## Sr₂AuAs (R3m)
PBEsol+D3(BJ) results
lowest optical phonon frequency at Γ (imaginary shown as negative): 65.39 cm⁻¹

## CsNaZrF₆ (P312)
DFT (r2SCAN) results
lowest optical phonon frequency at Γ (imaginary shown as negative): 52.25 cm⁻¹
⟨ε∞⟩: 1.894
n_avg (long-wavelength limit, mean over directions): 1.376
double refraction (ne − no): -0.002

## scheelite-type ScVO4 (I41/a), -0.75% biaxial strain in the (001) plane
DFT (r2SCAN) results
lowest optical phonon frequency at Γ (imaginary shown as negative): 182.0 cm⁻¹
⟨ε∞⟩: 5.524
n_avg (long-wavelength limit, mean over directions): 2.350
double refraction (ne − no): -0.166

## ordered Sn₀.₅Ge₀.₅ (I2₁2₁2₁)
DFT-PBEsol results
remark: metallic, and in good metals electrons carry most of the heat; the lattice part leaves out scattering by electrons, so may be too high
lowest optical phonon frequency at Γ (imaginary shown as negative): 46.20 cm⁻¹
direction-averaged lattice contribution to the thermal conductivity at 300 K: 12.19 W/m-K
average κL at 300 K (isotopically pure): 12.67 W/m-K

## SrCO₃ (R3m)
DFT (r2SCAN) results
lowest optical phonon frequency at Γ (imaginary shown as negative): 138.6 cm⁻¹
⟨ε∞⟩: 2.717
n_avg (long-wavelength limit, mean over directions): 1.648
double refraction (ne − no): -0.185
experiment: SrCO3 (Pnma): refractive index = 1.61 (at 589 nm); SrCO3 (strontianite, Pnma): size of the birefringence = 0.15 (single crystal, at 589 nm)

## MoN (P6₃/mmc), -2.4% (101̄0) biaxial strain
DFT (r2SCAN) results
lowest optical phonon frequency at Γ (imaginary shown as negative): 120.3 cm⁻¹

## Ga₃BN₂P₂ (P4̄m2)
PET-OMAD-S (machine-learned potential) results
lowest optical phonon frequency at Γ (imaginary shown as negative): 117.7 cm⁻¹
direction-averaged lattice contribution to the thermal conductivity at 300 K: 63.28 W/m-K
basal-plane (⊥ c) lattice thermal conductivity at T = 300 K: 73.60 W/m-K
κL along the c axis at 300 K: 42.63 W/m-K
average κL at 300 K (isotopically pure): 68.43 W/m-K

## In₂Al₂N₃Sb (Pm), (100)-plane biaxial strain: +3%, cell clamped out of plane
PET-OMat-S (machine-learned potential) results
lowest optical phonon frequency at Γ (imaginary shown as negative): 66.44 cm⁻¹

## Ca₂Pt₃Si (R3̄m)
hybrid DFT (HSE06) results
lowest optical phonon frequency at Γ (imaginary shown as negative): 75.07 cm⁻¹

## Mn4BC (I422)
DFT (r2SCAN) results
lowest optical phonon frequency at Γ (imaginary shown as negative): -182.5 cm⁻¹

## BaMoF₆ (R3̄)
PET-OMat-S (machine-learned potential) results
remark: doubtful
lowest optical phonon frequency at Γ (imaginary shown as negative): 36.68 cm⁻¹

## scheelite-type NaBiW₂O₈ (I4̄)
DFT-PBEsol results
lowest optical phonon frequency at Γ (imaginary shown as negative): 62.21 cm⁻¹
⟨ε∞⟩: 4.891
n_avg (long-wavelength limit, mean over directions): 2.212
double refraction (ne − no): -0.062

## CaRhNiGe₂ (I4̄m2)
SevenNet-l3i5 (machine-learned potential) results
lowest optical phonon frequency at Γ (imaginary shown as negative): 98.39 cm⁻¹

## ordered In₀.₂₅Al₀.₇₅As (I4̄2m)
DFT-PBEsol results
lowest optical phonon frequency at Γ (imaginary shown as negative): 73.51 cm⁻¹
direction-averaged lattice contribution to the thermal conductivity at 300 K: 21.23 W/m-K
basal-plane (⊥ c) lattice thermal conductivity at T = 300 K: 22.37 W/m-K
κL along the c axis at 300 K: 18.96 W/m-K
average κL at 300 K (isotopically pure): 21.28 W/m-K

## CuPt-ordered InAlP2 (R3m), -3% biaxial strain in the (0001) plane
PET-OMat-S+D3(BJ) (machine-learned potential) results
lowest optical phonon frequency at Γ (imaginary shown as negative): 62.29 cm⁻¹
direction-averaged lattice contribution to the thermal conductivity at 300 K: 31.21 W/m-K
basal-plane (⊥ c) lattice thermal conductivity at T = 300 K: 33.27 W/m-K
κL along the c axis at 300 K: 27.09 W/m-K
average κL at 300 K (isotopically pure): 31.30 W/m-K

## Ag2GeTe3 (Imm2)
DFT (r2SCAN) results
remark: metallic, and in good metals electrons carry most of the heat; the lattice part leaves out scattering by electrons, so may be too high
lowest optical phonon frequency at Γ (imaginary shown as negative): 22.39 cm⁻¹
direction-averaged lattice contribution to the thermal conductivity at 300 K: 1.130 W/m-K
average κL at 300 K (isotopically pure): 1.138 W/m-K